DFT results

formula; space group; case; theory; remark; result
Ag6ZnF8; R-3; -; r2SCAN meta-GGA; -; "electron Frohlich coupling 2.69; electron polaron binding 89 meV; electron polaron mass 0.84 m_e; mean longitudinal polar phonon 32 meV"
La2MgCoAl; P4/mmm; -; r2SCAN meta-GGA; -; "field gradient Vzz (La) -6.57 ×10²¹ V/m²; field gradient's asymmetry (La) 0.88; quadrupole coupling size (La) 32.7 MHz; highest NQR line (La) 6.43 MHz; field gradient Vzz (Mg) -0.87 ×10²¹ V/m²; field gradient's asymmetry (Mg) 0.00"
rhombohedral SnGe2Si3N8; R-3m, #166; substitutional arsenic impurity at the nitrogen site (next to 1 Ge and 3 Si), sublattice concentration 1/16; r2SCAN meta-GGA; -; substitution energy 4.44 eV
inverse Heusler Fe2NiSi; -; -; r2SCAN meta-GGA; -; "unscreened plasma energy of free electrons 6.25 eV; plasmonic quality −ε1/ε2 at 633 nm 0.01; sunlight absorbed by an opaque piece 42 %; daylight through a 10 nm film 27 %; mean interband ε2 from 800 to 2500 nm 13"
triclinic ordered Hf0.25Zr0.75O2; P1, #1; neutral zirconium-site vacancy, 1a site (0.53, 0.5, 0.06), Zr-rich conditions; r2SCAN meta-GGA; -; change of net moment 0.0 μB
chalcopyrite In0.5Ga0.5P; -; substitutional oxygen impurity at the phosphorus site; r2SCAN with HSE06 band edges; further charges may be stable; emission width at 300 K (hole capture at charge -1) 0.32 eV
tetragonal TiWN2; P4/mmm, #123; -; r2SCAN meta-GGA; -; "colour CIELAB (L*) 95; colour CIELAB (a*) -1; colour CIELAB (b*) 6; colour CIELAB (C*) 7"
SrLaPt10; Pmmm; -; r2SCAN meta-GGA; -; formation energy -0.72 eV per atom
NbCo4Cu; F-43m; -; r2SCAN meta-GGA; -; "field gradient Vzz (Nb) 0.00 ×10²¹ V/m²; field gradient Vzz (Co) -4.53 ×10²¹ V/m²; field gradient's asymmetry (Co) 0.00; quadrupole coupling size (Co) 46.1 MHz; highest NQR line (Co) 9.87 MHz; field gradient Vzz (Cu) 0.00 ×10²¹ V/m²"
tetragonal Ag2GaBSe4; I-4, #82; -; r2SCAN meta-GGA; -; "field gradient Vzz (Ga) -0.172 ×10²¹ V/m²; field gradient's asymmetry (Ga) 0.00; quadrupole coupling size (Ga) 0.709 MHz; highest NQR line (Ga) 0.355 MHz; field gradient Vzz (B) 0.024 ×10²¹ V/m²; field gradient's asymmetry (B) 0.00"
Ca6Mg23; Fm-3m; -; r2SCAN meta-GGA; -; "mean Bader basin volume (Ca) 19.3 Å³; mean Bader basin volume (Mg) 28.4 Å³"
tetragonal YIr2Sn2; P4/nmm, #129; -; r2SCAN meta-GGA; -; "interband ε2 (3 eV) 12; interband ε2 (5 eV) 8.1"
monoclinic AcTcO4Br; C2/m, #12; -; r2SCAN meta-GGA; -; "cohesive energy 5.49 eV/atom; density 5.25 g/cm³; formation energy with spin-orbit coupling -2.271 eV/atom"
monoclinic Pm2TbIn3Te6; C2/m, #12; -; r2SCAN+rVV10; -; "nearest neighbours (Tb–Te) 3.10 Å; nearest neighbours (Pm–Te) 3.15 Å; nearest neighbours (In–Te) 3.36 Å"
tetragonal ordered Ge0.5Si0.5S2; I-4, #82; -; r2SCAN meta-GGA; -; mean electron effective mass 1.00 electron masses
Sn(100)/ZnSnF6(01-12) Schottky contact; -; -; r2SCAN+rVV10 with HSE06 band edges; this method failed a lab check: a barrier's change between two metals on one substrate; "electron barrier 0.136 eV; hole barrier 6.19 eV"